Calculated properties

amorphous (SiO2)0.919(B2O3)0.081
functional: r²SCAN with HSE06's shift
remark: a learned potential made the glass
computed Tauc gap: 8.479 eV
refractive index at 633 nm: 1.447

NiCu3 (Pnma)
functional: r2SCAN
mean Bader basin volume (Ni): 11.3 Å³
mean Bader basin volume (Cu): 11.1 Å³

CaFe4B4 (P42/n)
functional: r2SCAN
nearest neighbours (B–B): 1.73 Å
nearest neighbours (Fe–B): 2.00 Å
nearest neighbours (Ca–B): 2.71 Å

Rb2MgZn2S4 (C2/m)
functional: r2SCAN
electron mass (along b): 0.27 m_e
electron mass (at 2° from the normal to the bc plane): 0.28 m_e
electron mass (at 2° from c): 0.32 m_e

low-temperature 4H-strontium manganite, (010) face, half a plane of Sr2O2 termination above 2 O, from the bulk band edges
functional: r²SCAN+U
surface electron affinity: 2.5 eV

LiGeB6 (Cmce), (120) face
functional: r2SCAN
surface energy: 2.5 J/m2

LaAgSn (P63/mmc)
functional: r2SCAN
states at the Fermi level: 0.17 per eV per atom

SrAg2GaS4 (I-42m)
functional: r2SCAN
mean Bader charge (Ag): 0.46 e
mean Bader charge (Sr): 1.58 e
mean Bader charge (Ga): 1.30 e
mean Bader charge (S): -0.95 e

YMg2Zn (Cmcm)
functional: r2SCAN
formation energy: -0.2 eV/atom

ordered TiGe0.75Si0.25 (P21/m)
functional: r2SCAN
remark: may be too low, without LO-TO splitting
highest phonon frequency: 408 cm-1

Ba3Sr2Pt (Immm)
functional: r2SCAN
elastic constant (C44): 9.3 GPa
elastic constant (C55): 3.2 GPa
elastic constant (C66): 10.1 GPa

Ba2Mg12Al5 (R-3m)
functional: r2SCAN
elastic constant (C11): 77.2 GPa
elastic constant (C12): 20.5 GPa
elastic constant (C13): 18.0 GPa
elastic constant (C33): 90.3 GPa
elastic constant (C44): 31.7 GPa
elastic constant (C14): -0.9 GPa